DFT results

| formula | space group | functional | result |
|---|---|---|---|
| Zn3Ga7 | C2/m | r2SCAN | ρ × λ (worst axis) 9.08 ×10⁻¹⁶ Ω m² |
| La₄Sb₂O | I4/mmm | r²SCAN+rVV10 | ρ × λ (worst axis) 30.0 ×10⁻¹⁶ Ω m² |
| In₂CrTi₃C₂ | P3m1 | r2SCAN | ρ × λ (worst axis) 142 ×10⁻¹⁶ Ω m²; degree of transport spin polarisation -8 % |
| Ga₂Ir₂CoMn₂V | P4̄m2 | r2SCAN | ρ × λ (worst axis) 22.1 ×10⁻¹⁶ Ω m²; degree of transport spin polarisation 37 % |
| Ag₄La₃Ba | P4/mmm | r2SCAN | ρ × λ (worst axis) 14.1 ×10⁻¹⁶ Ω m² |
| Y3Mg3PdZn2 | P-62m | r2SCAN | ρ × λ (worst axis) 18.9 ×10⁻¹⁶ Ω m² |
| Al₃PdY₂ | P6₃/mmc | r2SCAN | ρ × λ (worst axis) 17.9 ×10⁻¹⁶ Ω m² |
| MgTaCo2 | P4/mmm | r2SCAN | ρ × λ (worst axis) 52.0 ×10⁻¹⁶ Ω m² |